First-principles data

crystal; symmetry; case; functional; remark; result
tetragonal AuBa2Te2F2; P-4m2; -; r2SCAN+rVV10; -; Fermi-level density of states g(EF) in the presence of SOC 0.40 per eV per atom
tetragonal PdNiSrGe2; I-4m2; -; DFT-r2SCAN; -; "elastic tensor component C11 151 GPa; elastic tensor component C12 40.2 GPa; elastic tensor component C13 59.1 GPa; elastic tensor component C33 106 GPa; elastic tensor component C44 42.2 GPa; elastic tensor component C66 26.6 GPa"
iron(111) [Im-3m] on top of calcium fluoride (111) [Fm-3m]; -; -; r2SCAN+rVV10 with HSE06 band edges; this method failed a lab check: a barrier's change between two metals on one substrate; "n-type SBH 2.96 eV; p-type SBH 6.53 eV"
orthorhombic SrCoO3 (strontium cobaltate); Pna21; -; r2SCAN+U; -; "conduction-band density-of-states effective mass 12 m₀; 300 K effective density of conduction-band states NC 1.1e+21 cm⁻³; energy of the next same-spin conduction band above the lowest conduction band 0.00 eV; hole eff. mass 7.0 m₀; density of states effective mass of holes 7.4 m₀; VB effective density of states at 300 K 5.1e+20 cm⁻³"
orthorhombic AmCsI3; Cmcm; -; r2SCAN+rVV10; -; "conduction-band density-of-states effective mass 0.42 m₀; 300 K effective density of conduction-band states NC 6.8e+18 cm⁻³; energy of the next same-spin conduction band above the lowest conduction band 0.05 eV; opposite-spin CB edge relative to the overall CB minimum 0.62 eV; hole eff. mass 4.8 m₀; density of states effective mass of holes 5.4 m₀"
monoclinic AgLaTe2; P21/c; 300 K; r2SCAN+rVV10; -; "κL along a in a single 100 nm grain 0.58 W/mK; b-axis lattice thermal conductivity of a single 100 nm grain 0.90 W/mK; intragranular κ_lat along the c axis (grain size 100 nm) 0.80 W/mK"
Si2N2O; Cmc21; N vacancy; DFT-HSE06; v_N can rearrange into a lower defect; "total magnetic moment in charge state +1 0 μB; total magnetic moment in charge state -1 0 μB; total magnetic moment in charge state -2 1 μB"
monoclinic InRb2CsBr2Cl2; P2/m; -; r2SCAN+rVV10; -; electron band mass 0.72 m₀